Computed values

Q: What does r2SCAN give for copper magnesium tin selenide (I-42m, tetragonal)?
A: The energy above hull is 20 meV/atom, the cohesive energy is 3.47 eV/atom, the density is 5.06 g/cm³ and the formation energy with spin-orbit coupling is -0.614 eV/atom.
As measured, it has a density of 5.188 g/cm³ (tetragonal, directly measured density).